Simulation summary

* VPt₂Se₅Te (P3m1): GGA-PBEsol (remark: doubtful: it includes the strain energy of another functional's geometry) heat of formation -0.39 eV/atom
* C₁₄H₁₀O₁₀ (P-1): r2SCAN+rVV10 heat of formation -0.62 eV/atom
* TaCoNi2 (P4/mmm): GGA-PBEsol heat of formation -0.35 eV/atom
* ZrS (P-62m): r²SCAN heat of formation -1.59 eV/atom
* RhSn4 (I41/acd): r²SCAN heat of formation -0.20 eV/atom
* Sr₃Pt₄Al₄ (I-43m): r²SCAN heat of formation -0.98 eV/atom
* Ni₂Pd₄Cu₃ (C2/m): r²SCAN heat of formation -0.02 eV/atom
* Ta₄SnC₂Se (P-6m2): PET-MAD-S 1.6 (machine-learned potential) heat of formation -0.56 eV/atom
* YZrB₄ (P6/mmm), 1/1 superlattice: RPA@r2SCAN heat of formation -0.86 eV/atom
* MgWRu₂ (P4/mmm): rSCAN (remark: doubtful: it includes the strain energy of another functional's geometry) heat of formation -0.13 eV/atom
* Sc₄FeRu (P4/mmm): r²SCAN heat of formation -0.24 eV/atom
* ThMgIr₄ (F-43m): r²SCAN heat of formation -0.63 eV/atom